Computed values

Within r2SCAN, F6 Hg1 K4 (R-3c, #167) is found to have a nearest neighbours (Hg–F) of 2.30 Å and a nearest neighbours (K–F) of 2.62 Å.